Calculated properties

Formula; Space group; Theory; Result
sodium strontium tungsten oxide (Na₃Sr₂WO₆); No. 12; r2SCAN+U; largest spin moment within a sphere 0.44 μB
BSeF; No. 160; r2SCAN+rVV10; bulk modulus 36 GPa
CrNi₃Se₂S₂; No. 35; r2SCAN meta-GGA; density of states within about 0.2 eV of the Fermi level 1.012 states/eV per atom
wurtz-stannite Cu₂FeSiS₄; -; r2SCAN meta-GGA; bulk modulus 85 GPa
Pt-Pd-Ni compound Pt₄PdNi; No. 65; PBEsol+DMFT; "largest lasting moment of a d shell in the paramagnet 0.712 μB; largest instantaneous moment of a d shell 1.070 μB"
Ti-Fe-Ni compound Ti₈FeNi₃; No. 123; r2SCAN meta-GGA; "shear modulus 67.8 GPa; Young's modulus 177 GPa; Poisson ratio 0.31; density 5.94 g/cm³; hydrostatic bulk modulus 154 GPa; universal anisotropy index 0.24"
lithium thallium vanadium bromide (LiTl₂VBr₆); No. 2; r2SCAN+U+rVV10; "electron density of states mass 6.7 m_e; effective density of conduction states at 300 K 4.3e+20 per cm³; distance to the next conduction band of its spin 1.15 eV; hole mass 4.4 m_e; hole density of states mass 6.3 m_e; effective density of valence states at 300 K 3.9e+20 per cm³"
Tb-Pd-In compound Tb₂Pd₂In; No. 127; r2SCAN meta-GGA; "plasma frequency 3.77 eV; rms Fermi velocity 4.85 ×10⁵ m/s; resistivity times mean free path 18.7 ×10⁻¹⁶ Ω m²; lowest plasma frequency 3.44 eV; highest plasma frequency 4.35 eV; resistivity times mean free path along best axis 14.9 ×10⁻¹⁶ Ω m²"